| Formula | Symmetry | Theory | Result |
|---|---|---|---|
| RuPt₂NiSi₄ | Pm | DFT-PBE | volume of the conventional unit cell (8 atoms) 114.1 Å³ |
| IrPtSi₂ | P2₁/m | PET-OMAD-S (machine-learned potential) | volume of the unit cell (Z = 2) 116.0 Å³; volume per atom 14.49 Å³ |
| Ba₁₇HgSb₆(BO₃)₆ | P31m | HSEsol | volume of the conventional unit cell (Z = 1) 1150 Å³; volume per atom 23.96 Å³ |
| ordered Sr₀.₅Ca₀.₅F₂ | P4/nmm | PET-MAD-S 1.6 (machine-learned potential) | volume of the unit cell 178.1 Å³; number of atoms in the cell 12; volume per atom 14.84 Å³ |
| C₃H₁₆Cd₂N₂O₁₄S₃ | P1̄ | r2SCAN+rVV10 | volume of the conventional unit cell (Z = 2) 724.0 Å³ |
| CsRbTe₃ | Cmc2₁ | vdW-DF-cx | unit cell volume (Z = 4) 837.8 Å³ |
| Tl₃In₂I₅ | C2/m | PET-OMat-S (machine-learned potential) | cell volume V 891.0 Å³; number of atoms in the cell 20 |
| Sr₂Cu₂SiGe | P6̄m2 | PBEsol+U | unit cell volume (6 atoms) 135.0 Å³; volume per atom 22.49 Å³ |
| MnTiBr₅ | C2/m | r2SCAN+U+rVV10 | volume of the conventional unit cell 781.2 Å³; number of atoms in the cell 28; volume per atom 27.90 Å³ |
| Ag₃LaZr₂ | P4/mmm | BEEF-vdW | conventional cell volume (Z = 1) 138.4 Å³; volume per atom 23.07 Å³ |
| Cu₃NiAl₆ | Amm2 | DFT (r2SCAN) | volume of the unit cell (20 atoms) 269.1 Å³; volume per atom 13.45 Å³ |
| Tl2GeS3 | P-1 | r2SCAN+rVV10 | volume of the unit cell (12 atoms) 316.7 Å³ |
| NaMgSF | Pnma | DFT (r2SCAN) | cell volume V (Z = 4) 278.6 Å³; volume per atom 17.41 Å³ |
| CsLaCl4 | Cmc21 | r2SCAN0 | conventional cell volume (Z = 4) 920.9 Å³; volume per atom 38.37 Å³ |
| Mg7Pt2Au2 | I4/mmm | DFT (r2SCAN) | unit cell volume 386.5 Å³; number of formula units Z 2; volume per atom 17.57 Å³ |
| ZrNb₂WN₄ | P3m1 | PET-OMAD-S (machine-learned potential) | unit cell volume 84.86 Å³; number of formula units Z 1; volume per atom 10.61 Å³ |
| MoWTi₂Si₂Ge₆ | C2 | rev-vdW-DF2 | cell volume V 366.7 Å³; number of formula units Z 2 |
| Y₅Si₃Ge | P6₃/mcm | PET-MAD-S 1.6 (machine-learned potential) | cell volume (18 atoms) 427.4 Å³ |
| K2PaTaO6 | Fm-3m | DFT (r2SCAN) | unit cell volume (Z = 4) 582.0 Å³ |
| KVSe₂ | C2/c | optB88-vdW | unit-cell volume (16 atoms) 448.4 Å³; volume per atom 28.03 Å³ |
| TiNbCu | P4/nmm | DFT (r2SCAN) | cell volume V (6 atoms) 92.64 Å³ |
| IrCuS₄ | Cmmm | vdW-DF | unit cell volume 234.7 Å³; number of atoms in the cell 12 |
| Nb₇Ni | I4/mmm | DFT-PBEsol | unit cell volume 266.6 Å³; number of atoms in the cell 16 |
| ordered WS₀.₂₅Te₁.₇₅ | P3m1 | r2SCAN+rVV10 | unit cell volume (12 atoms) 295.1 Å³ |